According to DFT (r2SCAN), orthorhombic LaNiZn [Pnma] has a hyperbolic bandwidth of 0.00 eV and a mean imaginary part of the interband dielectric function from 800 to 2500 nm of 40.